Computed values

Calculations on MnFe3Pd2Pt2 (P4mm) with PBE yield a conventional cell volume of 113.3 Å³ and a number of atoms in the cell of 8.
Calculations on cubic SrVO3 with r²SCAN yield a cell volume V (Z = 1) of 56.67 Å³ and a volume per atom of 11.33 Å³.
Calculations on NaCl-type thorium monocarbide with r²SCAN yield a volume of the conventional unit cell of 154.3 Å³ and a number of atoms in the cell of 8.
With PET-MAD-S 1.6 (machine-learned potential), we obtain for WC-type zirconium monosulfide a unit-cell volume (2 atoms) of 36.22 Å³ and a volume per atom of 18.11 Å³.
Calculations on Sn2Sb2Te5 (#8) with r²SCAN yield a unit cell volume (Z = 2) of 611.9 Å³.
Calculations on Na2Hf3BS4 (#166) with r²SCAN yield a volume of the conventional unit cell (hexagonal axes) of 546.3 Å³ and a number of atoms in the cell of 30.
With r²SCAN, we obtain for Cs3SnF5 (#38) a unit cell volume of 466.9 Å³ and a number of formula units Z of 2.
Calculations on Ba2LaNbO6 (#148) with r²SCAN yield a unit cell volume (hexagonal axes) of 485.7 Å³ and a number of atoms in the cell of 30.
Calculations on TiMnCo4Pb2 (#129) with SevenNet-0 (machine-learned potential) yield a unit cell volume of 232.8 Å³ and a number of atoms in the cell of 16.
With vdW-DF-cx, we obtain for Au8Ag3 (#12) a unit-cell volume (22 atoms) of 376.4 Å³.
With r2SCAN+rVV10, we obtain for LiBiSe2 (R-3m) a unit cell volume (hexagonal axes) of 286.7 Å³ and a number of formula units Z of 3.
With r²SCAN, we obtain for ZrMo2O5 (#2) a conventional cell volume (48 atoms) of 546.7 Å³.
Calculations on CsLuO2 (#122) with r2SCAN+rVV10 yield a cell volume V (Z = 4) of 353.3 Å³ and a volume per atom of 22.08 Å³.
With PBEsol, we obtain for Si (P43212) a unit cell volume (12 atoms) of 214.3 Å³.
With PET-OMat-S (machine-learned potential), we obtain for CsLiCdTe2 (#119) a cell volume V (10 atoms) of 353.0 Å³.
With r²SCAN, we obtain for Y2MoN3 (Pmc21) a volume of the conventional unit cell (24 atoms) of 307.4 Å³.
With BLYP, we obtain for AuCu2 (I4/mmm) a cell volume V of 88.20 Å³ and a number of formula units Z of 2.
Calculations on V11Fe (Immm) with r²SCAN yield a unit-cell volume (Z = 2) of 309.3 Å³ and a volume per atom of 12.89 Å³.
With PBEsol, we obtain for LuInAl2O6 (#164) a unit cell volume (Z = 1) of 110.9 Å³.
With r²SCAN, we obtain for Sc3GaN4 (I4/mmm) a unit cell volume of 176.8 Å³, a number of atoms in the cell of 16 and a volume per atom of 11.05 Å³.
Calculations on Fe4Co8Ga3Ge (R-3m) with r²SCAN yield a cell volume (hexagonal axes, 48 atoms) of 548.6 Å³.
Calculations on Tl2HfI2Br4 (#12) with r2SCAN+rVV10 yield a cell volume V of 615.2 Å³ and a number of atoms in the cell of 18.
With PBEsol, we obtain for CaNbNO2 (#99) a unit cell volume (Z = 1) of 67.04 Å³.
With AM05, we obtain for InAlB2P4 (#25) a unit cell volume (8 atoms) of 134.9 Å³.
Calculations on Hf3AuZn2 (#164) with PET-MAD-S 1.6 (machine-learned potential) yield a volume of the conventional unit cell (Z = 1) of 109.6 Å³ and a volume per atom of 18.26 Å³.
With PBE, we obtain for NaCl-type sodium hydride a unit cell volume (Z = 4) of 112.0 Å³ and a volume per atom of 14.00 Å³.
With r2SCAN+rVV10, we obtain for Hg3Bi2P4 (Pm) a cell volume V (Z = 8) of 1781 Å³ and a volume per atom of 24.73 Å³.
With PBEsol, we obtain for InBi3S2SeTe3 (Imm2) a volume of the conventional unit cell (Z = 2) of 558.7 Å³.
With r²SCAN, we obtain for Ru2ZrAl (P4/mmm) a unit cell volume (Z = 1) of 61.12 Å³.
With PBEsol, we obtain for CaTi4P6O24 (R-3) a cell volume (hexagonal axes, Z = 3) of 1361 Å³ and a volume per atom of 12.96 Å³.
Calculations on FeO (C2/m) with r²SCAN yield a unit cell volume (Z = 2) of 38.96 Å³.
Calculations on Ag5F4I (I4/m) with HSE06 yield a unit cell volume of 360.4 Å³ and a number of atoms in the cell of 20.